{"formula": "tetragonal TiTaSn4", "sg": "I4/mcm, #140", "xc": "r²SCAN", "principal EFG component Vzz at the Ti site [×10²¹ V/m²]": -8.12, "EFG asymmetry (Ti)": 0.00, "magnitude of e²qQ/h at the Ti site [MHz]": 48.5, "max. NQR freq. (Ti) [MHz]": 10.4, "principal EFG component Vzz at the Ta site [×10²¹ V/m²]": -13.7, "EFG asymmetry (Ta)": 0.00}